First-principles data

MACE-MPA-0 (machine-learned potential) predicts that NbRb2CsSe3Te [Cm] has a unit cell volume of 654.2 Å³ and a number of formula units Z of 2.
r2SCAN+rVV10 gives barite-type CaSO4 a volume of the unit cell of 276.5 Å³, a number of formula units Z of 4 and a volume per atom of 11.52 Å³.